Simulation summary

Compound	Symmetry	Method	Result
orthorhombic NiVO3	#63	r²SCAN+U	maximum on-site magnetic moment 1.64 μ_B; spontaneous magnetization 0.00 T; energetic preference for ferromagnetism over the lowest-lying alternative ordering -5 meV per magnetic atom
La3Cr2N6	I4/mmm	r²SCAN	maximum on-site magnetic moment 1.22 μ_B; spontaneous magnetization 0.00 T; modulus of the electron spin polarization P(E_F) 0.0 %; energetic preference for ferromagnetism over the lowest-lying alternative ordering -7 meV per magnetic atom